Calculated properties

- Sn4O7 (P42/m), gap: G0W0, wavelength: 589, thickness: 500: G₀W₀@r2SCAN one-shot GW gap E_g to which the spectrum is adjusted 1.63 eV, calculated QP gap at the G0W0 level 1.63 eV
- AlSb0.255As0.745 (F-43m, #216), substitutionally disordered alloy: r2SCAN+rVV10 average volume per atom 24.2 Å^3/atom
- Zn2MnP2O8 (P2_1/c, #14): r2SCAN+U largest phonon frequency in the Brillouin zone 1166 cm^-1, maximum longitudinal phonon frequency at the Gamma point 1166 cm^-1, arithmetic mean of the phonon frequencies 453 cm^-1, Debye characteristic temperature from the first moment of the phonon spectrum 868 K, largest phonon band gap 308 cm^-1, vibrational energy at 0 K 84.2 meV atom⁻¹
- VCuS2 (P6_3/mmc, #194): r2SCAN + spin-orbit coupling vanadium orbital moment m_orb for S ∥ c -0.007 μ_B, orbital moment per V atom (M ∥ a) -0.011 μ_B
- In5Al2As4Sb3 (R3m): SevenNet-l3i5 (machine-learned potential) elastic modulus C44 15.98 GPa, ν_H 0.325, empirically estimated Vickers hardness 2.756 GPa, speed of sound (longitudinal, polycrystalline) 3.752 km/s, v_t (polycrystal) 1.911 km/s, Debye temperature (elastic) 203.7 K
- α-tin monoxide (P4/nmm, #129), F-Na pair (F_O–Na_Sn): r2SCAN complex binding energy ((F_O–Na_Sn)^{×} formed from F_O^{•} + Na_Sn′, isolated defects minus complex) 0.55 eV
- AlB2N3 (I-4m2, #119): PET-OMat-S (machine-learned potential) isotropic average of the lattice thermal conductivity tensor at 300 K 161.1 W/(m·K), κ_lat ⊥ c at 300 K 187.6 W/(m·K), orientation-averaged phonon thermal conductivity at 300 K for isotopically pure material 172.1 W/(m·K)
- ScY3Sr3S8 (R-3m, #166): r2SCAN lightness (L*) 37, CIELAB red-green coordinate a* -4, CIE b* -9, chroma (C*_ab) 10
- InMo2Ti3 (P4/mmm, #123): r2SCAN absorptive part of the interband relative permittivity at 3 eV 19, absorptive part of the interband relative permittivity at 5 eV 12
- Mg3BN3 (P4/mmm): PBEsol calculated band gap 0.15 eV
- tetragonal MgGeAs2(100) deposited on hexagonal SrIn2P2(0001): r2SCAN+rVV10 work of separation (WoS) 1.29 J m⁻², smallest cross-interface atomic separation 2.60 angstrom, dipole potential step across the interface -0.173 eV
- KAu3SeS (P3m1): r2SCAN+rVV10 mean K Bader volume 22.8 Å3, mean Au Bader volume 27.4 Å3, mean Se Bader volume 27.4 Å3, mean S Bader volume 24.6 Å3
- amorphous ZnSnO3, interstitial C, mean over sites, Fermi level at the valence band's top, against graphite: r2SCAN (remark: the same calculation in HSE06 failed its lab check; a learned potential made the glass; only 2 of 6 sites gave a value) formation energy of the +3 charge state -1.67 eV, formation energy of the +1 charge state 0.76 eV
- scandium aluminate (Pm-3m, #221): GW (G₀W₀@PBE) calculated band gap 3.03 eV
- RuWVTa (F-43m, #216): r2SCAN ΔE_f -0.23 eV per atom
- NaLuPd6O8 (Pm-3): r2SCAN Pd–O nearest-neighbor distance 2.03 angstrom, Lu–O nearest-neighbor distance 2.37 angstrom, Na–O nearest-neighbor distance 2.60 angstrom
- Mn2U2C3 (C2/m, #12): r2SCAN unscreened intraband plasma energy 1.60 eV, minimum Drude plasma frequency over polarization directions 0.97 eV, lowest volume plasmon energy E_p 17.03 eV, Q_LSP (−ε′/ε″) at 633 nm 0.01, solar absorptance α_s (opaque) 41 %, visible light transmission (VLT) through a 10 nm film 20 %
- Sb3O4Cl (P2/c, #13): r2SCAN average Sb vibrational frequency ω_av 152 cm^-1, average O vibrational frequency ω_av 397 cm^-1, average Cl vibrational frequency ω_av 122 cm^-1
- orthorhombic Sb2Se3(100) deposited on monoclinic BiSe2(100): r2SCAN+rVV10 work of separation (WoS) 0.45 J m⁻², smallest cross-interface atomic separation 2.90 angstrom, dipole potential step across the interface -0.54 eV
- trigonal SiO2(01-11) deposited on cubic Li2AgSb(110): r2SCAN+rVV10 smallest cross-interface atomic separation 1.79 angstrom
- YNb2Fe9 (R-3m): r2SCAN elastic modulus c11 277 GPa, elastic modulus c12 87.9 GPa, elastic modulus c13 86.2 GPa, elastic modulus c33 277 GPa, elastic modulus c44 79.6 GPa, elastic modulus c14 11.4 GPa
- Ba2Au7Ge (P-4m2): r2SCAN D(E_F) with spin-orbit interaction 0.27 per eV per atom
- SrCaN2 (C2/m), (001) surface, ending in Ca over N: r2SCAN depth of empty surface states below the conduction band minimum 0.13 eV, isotropic surface stress f (tensile positive) 0.6 N/m
- Cu4KAsS4 (P2_1, #4): r2SCAN+D4 calculated minimum vertical gap between the valence and conduction bands 1.43 eV
- beta-Ta2H (C222): r2SCAN D(E_F) with spin-orbit interaction 0.49 per eV per atom, cohesive energy with SOC 5.98 eV per atom
- tetragonal BaSe3(101)/orthorhombic GeS(100) heterostructure, coincidence cell 2: r2SCAN+rVV10 with HSE06 band edges valence band offset of BaSe3 with respect to GeS -0.0978 eV, conduction band offset of BaSe3 with respect to GeS 0.0710 eV
- hexagonal Nb2AlC(0001) deposited on hexagonal Sr(0001): r2SCAN+rVV10 work of separation (WoS) 2.00 J m⁻², smallest cross-interface atomic separation 3.11 angstrom, ΔΦ (Nb2AlC relative to Sr) 1.97 eV
- Ba4Bi2O (P21/m), neutral H interstitial, 28-atom cell: r2SCAN (remark: doubtful) total spin moment m_s of the cell 0.330 μ_B, maximum spin magnetic moment on a single atom 0.078 μ_B
- Y2ScN3 (P-3m1), Mg on Sc's site: DD-RSH-CAM trap level E_t − E_v (0/-1) 0.00 eV, trap depth E_c − E_t (0/-1) 0.99 eV
- Cd3Mg2STe4 (Imm2, #44): PBEsol (remark: without LO-TO splitting) ω_max(Γ) 334 cm^-1
- GaIn3Sb4 (Pmm2, #25): PET-MAD-S 1.6 (machine-learned potential) shear modulus (VRH average) 22.57 GPa, Young's modulus E in the Hill approximation 57.75 GPa, ν_H 0.280, empirically estimated Vickers hardness 3.407 GPa, speed of sound (longitudinal, polycrystalline) 3.629 km/s, v_t (polycrystal) 2.007 km/s
- Ga2Na8O7 (P2_1/c, #14), H in an interstitial position (H_i), optimal growth conditions for forming the defect: r2SCAN with HSE06 band edges formation energy at the VBM for charge state +1 -1.73 eV, formation energy at the VBM for charge state -1 4.78 eV